Computed values

Y₆Zn₂AlIn₃ (I4mm, No. 107)
functional: HSE
conventional cell volume: 595.2 Å³
number of formula units Z: 2

MgY₂Te₄ (P6̄m2, No. 187)
functional: DFT-LDA
conventional cell volume (Z = 1): 266.8 Å³

BaAs₂B₂O₇ (R32, No. 155)
functional: r²SCAN
conventional cell volume (hexagonal axes): 461.9 Å³
number of atoms in the cell: 36
volume per atom: 12.83 Å³

SrGa₆Al₆O₁₉ (P6₃mc, No. 186)
functional: r²SCAN
conventional cell volume: 628.5 Å³
number of atoms in the cell: 64

LiSrTl (P6̄2m, No. 189)
functional: r²SCAN
conventional cell volume: 277.7 Å³
number of atoms in the cell: 9

BaGaSn (P6₃mc, No. 186)
functional: r²SCAN
conventional cell volume (6 atoms): 191.3 Å³

ordered Cs₀.₅Na₃.₅NiO₃ (C2/m, No. 12)
functional: PBE+U
conventional cell volume: 525.1 Å³
number of atoms in the cell: 32

CuMg2GaTe4 (I-42m)
functional: r²SCAN
conventional cell volume: 487.7 Å³
number of atoms in the cell: 16
volume per atom: 30.48 Å³

SiSe₂ (P3̄m1, No. 164)
functional: SevenNet-0+D3(BJ) (machine-learned potential)
conventional cell volume (Z = 1): 65.49 Å³

Ga₅Al₃NSb₇ (Pmm2, No. 25)
functional: DFT-LDA
conventional cell volume (16 atoms): 408.8 Å³

Co₅Ga₂Ge₂ (R3̄m, No. 166)
functional: r²SCAN
conventional cell volume (hexagonal axes, Z = 3): 338.3 Å³

K₂CuNbS₄ (Fddd, No. 70)
functional: BLYP
conventional cell volume (Z = 8): 1893 Å³

YInSe₃ (R3c, No. 161)
functional: r²SCAN
conventional cell volume (hexagonal axes): 825.4 Å³
number of formula units Z: 6
volume per atom: 27.51 Å³

W₂MoGeSi₅ (Cm, No. 8)
functional: GGA-PBEsol
conventional cell volume: 244.6 Å³
number of atoms in the cell: 18
volume per atom: 13.59 Å³

ordered K₀.₅Na₀.₅HSe (Pm, No. 6)
functional: r²SCAN
conventional cell volume: 137.4 Å³
number of atoms in the cell: 6

Fe2P-type Pt₂Ge (P6̄2m, No. 189)
functional: DFT-LDA
conventional cell volume: 135.0 Å³
number of formula units Z: 3
volume per atom: 15.00 Å³

CsAuZnTe2 (Cmme)
functional: LDA+U
conventional cell volume: 631.8 Å³
number of formula units Z: 4

LaAuS2 (Pnnm)
functional: PET-OMat-S (machine-learned potential)
conventional cell volume: 208.0 Å³
number of atoms in the cell: 8

modified-fluorite RuO₂
functional: GGA-PBEsol
conventional cell volume: 111.9 Å³
number of formula units Z: 4
volume per atom: 9.321 Å³

ordered Mg₀.₅Zn₀.₅O (P4/mmm, No. 123)
functional: rigid-ion Morse (force field)
conventional cell volume (4 atoms): 37.16 Å³
volume per atom: 9.290 Å³

CsC₂AsH₆Se₂ (C2/c, No. 15)
functional: r²SCAN
conventional cell volume (48 atoms): 889.0 Å³

Y₂NiHfO₆ (P2₁/c, No. 14)
functional: r2SCAN+U
conventional cell volume: 240.4 Å³
number of formula units Z: 2

SrYLiSe₃ (Cmcm, No. 63)
functional: HSE
conventional cell volume (24 atoms): 601.3 Å³

Ni₄Zn (R3̄m, No. 166)
functional: r²SCAN
conventional cell volume (hexagonal axes, Z = 3): 164.6 Å³